We ran r2SCAN on Ir2Mg3Ti in Fd-3m and found that its states at Fermi level with spin-orbit coupling is 0.38 per eV per atom and its cohesive energy with spin-orbit coupling is 4.34 eV/atom.
When an O vacancy defect in cubic antiperovskite ClNa3O is calculated with r²SCAN with HSE06 band edges (remark: further charges may be stable), the zero phonon line (hole capture at charge +1) is 1.84 eV, the relaxation energy (hole capture at charge +1) is 1.40 eV, the mean phonon energy (hole capture at charge +1) is 25 meV, the lower bound on the Huang Rhys factor (hole capture at charge +1) is 56.8 and the classical barrier to nonradiative capture (hole capture at charge +1) is 0.03 eV.
Experimentally, AlV3 (phase not stated) has a band gap of 0 eV (a metal, no gap). When AlV3 in Cmcm is calculated with HSE06, the computed band gap is 0.00 eV.
We ran PET-OMat-S (machine-learned potential) on CoNi8Pd3 in C2/m and found that its bulk modulus is 183 GPa.
We ran a fit to the RPA's screening (on r²SCAN's bands) on LaLiO2 in P2_1/c and found that its inverse range of the screening is 1.39 Å⁻¹.
When TaSi2 deposited on InAs (100) is calculated with r²SCAN with HSE06 band edges (remark: this method failed a lab check: a barrier's change between two contacts on one III–V crystal; this method failed a lab check: a barrier's change between two nitrides or other such compounds on Si or Ge), the electron barrier is -0.41 eV and the hole barrier is 0.66 eV.
When AuBaGeMg2 in I4mm is calculated with r2SCAN (remark: metallic, and in good metals electrons carry most of the heat), the bulk over shear modulus is 1.78, the longitudinal sound speed is 3.85 km/s, the transverse sound speed is 2.18 km/s, the mean sound speed is 2.43 km/s, the Debye temperature is 248 K and the minimum lattice thermal conductivity is 0.54 W/(m K).
We ran HISS on a 2D sheet of Cl6MgMn2 in C2/m (1 layer thick) (remark: not the ground state) and found that its computed band gap is 5.82 eV.
We ran r2SCAN on LaP4Rh6 in P-6m2 and found that its field gradient Vzz (La) is -4.59 ×10²¹ V/m², its field gradient's asymmetry (La) is 0.00, its quadrupole coupling size (La) is 22.8 MHz and its highest NQR line (La) is 4.90 MHz.
We ran r2SCAN on CoHfInPt in F-43m and found that its magnetic moment is 0.00 μB per atom.
When IrPtSc2 in P4/mmm is calculated with r2SCAN, the states at Fermi level with spin-orbit coupling is 0.38 per eV per atom and the cohesive energy with spin-orbit coupling is 6.07 eV/atom.
When TlSb in C2/m is calculated with r²SCAN+rVV10, the states at Fermi level with spin-orbit coupling is 0.33 per eV per atom.
When Ga6NiSr in P4/mmm is calculated with r2SCAN, the plasma frequency is 5.52 eV, the rms Fermi velocity is 9.37 ×10⁵ m/s, the resistivity times mean free path is 15.8 ×10⁻¹⁶ Ω m², the lowest plasma frequency is 3.88 eV, the highest plasma frequency is 6.18 eV and the resistivity times mean free path along best axis is 12.8 ×10⁻¹⁶ Ω m².
Measurements on InTe (I4/mcm) find a formation enthalpy of -17.2 kcal/mol (298 K). We ran r²SCAN+rVV10 on indium monotelluride-II and found that its formation energy is -0.39 eV per atom.
We ran r²SCAN+rVV10 with HSE06 band edges on Immm V3B4 (110)/Pm-3m BaSnO3 (100), fit 2 (remark: this method failed a lab check: a barrier's change between two metals on one substrate) and found that its electron barrier is -0.487 eV and its hole barrier is 3.07 eV.
We ran r2SCAN on Ga2Sc5Te in I4/mcm and found that its field gradient Vzz (Ga) is 4.92 ×10²¹ V/m², its field gradient's asymmetry (Ga) is 0.48, its quadrupole coupling size (Ga) is 20.3 MHz, its highest NQR line (Ga) is 10.5 MHz, its field gradient Vzz (Te) is 4.63 ×10²¹ V/m² and its field gradient's asymmetry (Te) is 0.00.